Simulation summary

Q: What does DFT-PBE give for gamma-MoC?
A: The unit-cell volume is 20.75 Å³ and the number of atoms in the cell is 2.